Calculated properties

Ba3SrCuO5 (Pmmn) / r²SCAN / cell volume 360.4 Å³ / number of atoms in the cell 20
ScWN$_{3}$ (R3c, no. 161) / PET-OMat-S (machine-learned potential) / unit cell volume (hexagonal axes) 351.1 Å³ / number of formula units Z 6 / volume per atom 11.70 Å³
CuAu-ordered copper aluminum diselenide (P$\bar{4}$m2, no. 115) / rev-vdW-DF2 / unit cell volume (4 atoms) 86.10 Å³
K$_{5}$InSe$_{4}$ (P2$_{1}$/m, no. 11) / r2SCAN+rVV10 / volume of the unit cell (20 atoms) 662.2 Å³
ordered Ta$_{0.25}$Nb$_{0.75}$ (P4/mmm, no. 123) / GGA-PBEsol / conventional cell volume 70.21 Å³ / number of atoms in the cell 4
LiSnSb (Cmc2$_{1}$, no. 36) / PET-OMAD-S (machine-learned potential) / unit cell volume 291.9 Å³ / number of formula units Z 4 / volume per atom 24.32 Å³
Ta$_{3}$VO$_{10}$ (P1, no. 1) / HSE / cell volume (Z = 1) 162.6 Å³
Ca$_{2}$SnO$_{4}$ (calcium orthostannate) (Pnma, no. 62) / GGA-PBEsol / cell volume V (Z = 4) 430.3 Å³
Cd7CoCr22S40 (Cm) / r²SCAN / unit cell volume 2639 Å³ / number of formula units Z 2
K$_{5}$Ni$_{2}$Sn$_{7}$As$_{6}$ (P3m1, no. 156) / r²SCAN / volume of the unit cell (Z = 1) 558.8 Å³
In$_{2}$Ga$_{5}$P$_{7}$ (R3m, no. 160) / HSE / unit cell volume (hexagonal axes, Z = 3) 918.8 Å³ / volume per atom 21.88 Å³
La4IrSn2 (C2/m) / r²SCAN / unit cell volume (Z = 2) 438.6 Å³
MoCo (Pmma) / HISS / unit cell volume (4 atoms) 49.02 Å³ / volume per atom 12.25 Å³
SnSi$_{2}$Ge$_{2}$ (Cm, no. 8) / SOGGA / unit-cell volume 467.3 Å³ / number of formula units Z 4 / volume per atom 23.37 Å³
CrP (chromium phosphide) (Cmcm, no. 63) / GGA-PBEsol / cell volume (8 atoms) 91.79 Å³
Al$_{2}$ZrO$_{5}$ (Cmcm, no. 63) / rigid-ion Morse (force field) / volume of the unit cell 358.9 Å³ / number of atoms in the cell 32
VMn$_{2}$Cd (Cmmm, no. 65) / r²SCAN (remark: doubtful) / unit-cell volume 128.1 Å³ / number of atoms in the cell 8
LaLuO3 (I4/mcm) / GGA-PBEsol / unit cell volume (20 atoms) 281.9 Å³
TiV4 (Fmmm) / MACE-MPA-0 (machine-learned potential) / unit cell volume 280.3 Å³ / number of formula units Z 4 / volume per atom 14.02 Å³
MgHgZn$_{2}$Se$_{4}$ (P$\bar{4}$m2, no. 115) / PET-OMat-S (machine-learned potential) / volume of the conventional unit cell 209.1 Å³ / number of formula units Z 1 / volume per atom 26.14 Å³
α-manganese(II) sulfide (Fm$\bar{3}$m, no. 225) / GGA-PBE (remark: not the ground state) / volume of the unit cell 131.8 Å³ / number of atoms in the cell 8
hcp Sn (P63/mmc) / r²SCAN / volume of the conventional unit cell 53.55 Å³ / number of atoms in the cell 2
WMoSe$_{2}$Te$_{2}$ (P3m1, no. 156) / optB88-vdW / cell volume V 145.0 Å³ / number of formula units Z 1
MgSiSe$_{3}$ (C2/c, no. 15) / r²SCAN / cell volume (Z = 8) 946.6 Å³